First-principles data

| Compound | Space group | Case | Theory | Remark | Result |
|---|---|---|---|---|---|
| rhombohedral CaMnO<sub>2</sub> | #166 | - | HSE06 | - | largest sphere-integrated Mn moment magnitude 4.32 Bohr magnetons |
| tetragonal TiCo<sub>4</sub>Ge<sub>3</sub> | #139 | +2.4% biaxial strain in the (001) plane, other dimensions held | PBEsol+DMFT | - | largest long-lived d-shell local moment in the paramagnetic state 0.412 Bohr magnetons; maximum equal-time d-shell moment 1.581 Bohr magnetons; m*/m<sub>band</sub> 1.708 |
| orthorhombic BaAg<sub>2</sub>As<sub>4</sub> | #70 | - | HSE06 | - | volume per atom 25.5 A^3/atom |
| tetragonal MgZrIn<sub>6</sub> | #123 | - | r²SCAN | - | N_4d(E<sub>F</sub>) of Zr in states/(eV·Zr atom) 1.04; N_5s(E<sub>F</sub>) of In in states/(eV·In atom) 0.11; N_5p(E<sub>F</sub>) of In in states/(eV·In atom) 0.23 |
| hexagonal ScRuP | #189 | - | r²SCAN | - | ε<sub>2</sub> at 0.5 eV excluding the intraband (Drude) term 7.6; ε<sub>2</sub> at 0.75 eV excluding the intraband (Drude) term 8.7; ε<sub>2</sub> at 1 eV excluding the intraband (Drude) term 11; ε<sub>2</sub> at 1.25 eV excluding the intraband (Drude) term 15; ε<sub>2</sub> at 1.5 eV excluding the intraband (Drude) term 15; ε<sub>2</sub> at 2 eV excluding the intraband (Drude) term 20 |
| tetragonal Sr<sub>2</sub>MnTeO<sub>6</sub> | #87 | - | EV93 | not the ground state | net spin moment 0.50 μB per atom |
| wurtzite-stannite Cu2CdGeS4 | Pmn21 | F on S's site, site 2a at 0 0.35 0.9, in the growth that favours it most | r²SCAN with HSE06 band edges | - | formation energy with the Fermi level at midgap 1.22 eV |
| tetragonal ZnGa<sub>8</sub>Al<sub>5</sub> | #82 | - | r²SCAN | - | hyperbolic bandwidth 0.00 eV; interband ε<sub>2</sub> averaged over 800–2500 nm 116 |